## Sm3S4 (Th3P4 type, I-43d, 28 atoms per cell, single crystal, stoichiometric, structure refinement)
Experimental results
cell volume V: 619.1 Å³